Calculated properties

When Mg$_{2}$CdO$_{3}$ (P$\bar{3}$m1) is calculated with G₀W₀@r2SCAN, before the exciton, the computed E$_{g}$ (G0W0, no excitonic correction) is 4.37 eV.

When La$_{2}$MoO$_{6}$ (I$\bar{4}$2m) is calculated with G₀W₀@r2SCAN, before the exciton, the computed E$_{g}$ (G0W0, no excitonic correction) is 5.82 eV.

We ran G₀W₀@r2SCAN, before the exciton on ZnIn$_{2}$SnO$_{6}$ (R3) and found that its computed E$_{g}$ (G0W0, no excitonic correction) is 3.32 eV.